DFT results

Au₂ZnAsS₄ (I4̄2m, tetragonal) by HSE06 -> conventional cell volume 352.7 Å³, number of formula units Z 2, volume per atom 22.04 Å³
HfScW₂VMo (Cm, monoclinic) by r2SCAN -> volume of the unit cell (Z = 2) 212.2 Å³, volume per atom 17.68 Å³
Ta₂W₉As (P4/nmm, tetragonal) by PBEsol -> volume of the conventional unit cell (24 atoms) 382.6 Å³, volume per atom 15.94 Å³
Fe₂Al₃ (P3̄m1, trigonal) by LDA (remark: not the ground state; doubtful) -> unit-cell volume 66.99 Å³, number of formula units Z 1
SrCaGe (P4/nmm, tetragonal) by PBEsol -> volume of the conventional unit cell 183.9 Å³, number of atoms in the cell 6
In₅AlAs₄P₂ (Pmm2, orthorhombic) by optB88-vdW -> unit cell volume 331.8 Å³, number of atoms in the cell 12
Si₂CGe (Pmm2, orthorhombic) by PET-MAD-S 1.6 (machine-learned potential) -> cell volume V (4 atoms) 61.74 Å³, volume per atom 15.43 Å³
TiCdMg₂ (P4/mmm, tetragonal) by HSE12+SOC -> volume of the conventional unit cell (Z = 1) 78.46 Å³
TaNbB₄ (Immm, orthorhombic) by r2SCAN+SOC -> unit cell volume 110.0 Å³, number of atoms in the cell 12
BaCdBiF (P4/nmm, tetragonal) by r2SCAN -> volume of the conventional unit cell 215.8 Å³, number of atoms in the cell 8
Zr2TiS4Se2 (P3m1) by rev-vdW-DF2 -> unit-cell volume (Z = 1) 198.7 Å³, volume per atom 22.08 Å³
Mg₃TiRh₄ (P4/mmm, tetragonal) by MS1 -> unit cell volume 116.9 Å³, number of formula units Z 1, volume per atom 14.61 Å³
LuTlPo₂ (P6₃/mmc, hexagonal) by r2SCAN+rVV10 -> volume of the conventional unit cell (Z = 2) 282.6 Å³
AgPdF₆ (P1̄, triclinic) by PBE -> conventional cell volume (16 atoms) 233.8 Å³
sodium cobalt oxide (Pna2₁, orthorhombic) by r2SCAN+rVV10 -> conventional cell volume 208.5 Å³, number of atoms in the cell 16
Zn₂SiGePAs₃ (P1, triclinic) by PBEsol -> conventional cell volume 169.0 Å³, number of formula units Z 1
Hf₂Be₁₇ (P6₃/mmc, hexagonal) by r2SCAN -> unit cell volume (Z = 2) 350.7 Å³
WNbPt₂ (C2/m, monoclinic) by r2SCAN -> volume of the conventional unit cell 125.7 Å³, number of atoms in the cell 8
ZrWMo (Imma, orthorhombic) by vdW-DF-C09 -> unit cell volume (Z = 4) 217.1 Å³, volume per atom 18.10 Å³
CrB (Cmcm) by r2SCAN -> unit cell volume 66.08 Å³, number of atoms in the cell 8
HfMoSn₂S₈ (C2/m, monoclinic) by HSE03 -> volume of the unit cell 556.8 Å³, number of atoms in the cell 24, volume per atom 23.20 Å³
Pb₂SeS (P4/mmm, tetragonal) by MACE-MPA-0 (machine-learned potential) -> unit cell volume 115.3 Å³, number of formula units Z 1
scandium sesquitelluride (R3̄c, rhombohedral) by r2SCAN -> unit-cell volume (hexagonal axes, Z = 6) 918.4 Å³
HfZrVN3 (Imm2) by MACE-MPA-0 (machine-learned potential) -> volume of the conventional unit cell 134.4 Å³, number of formula units Z 2
InAl₃Sb₄ (Pmm2, orthorhombic) by SevenNet-l3i5 (machine-learned potential) -> unit-cell volume (8 atoms) 253.5 Å³, volume per atom 31.69 Å³
Ca2Sc2O5 (Ima2) by PBE -> unit cell volume 499.4 Å³, number of atoms in the cell 36
TlThF₅ (C2/m, monoclinic) by r2SCAN -> cell volume 481.3 Å³, number of atoms in the cell 28
AgPF₄ (P4/mmm, tetragonal) by PBEsol -> unit cell volume (6 atoms) 73.56 Å³
Ca₄N₂HCl (R3̄m, rhombohedral) by PBEsol -> unit cell volume (hexagonal axes) 408.0 Å³, number of formula units Z 3, volume per atom 17.00 Å³
CoCd₂Ga₂ (I4₁/amd, tetragonal) by PBE -> cell volume (Z = 4) 373.6 Å³
IrNi₃GeSi₃ (Pm, monoclinic) by PBE -> cell volume V (Z = 1) 106.0 Å³, volume per atom 13.25 Å³
MgScAg₄ (F4̄3m, cubic) by r2SCAN -> cell volume (Z = 4) 461.5 Å³, volume per atom 19.23 Å³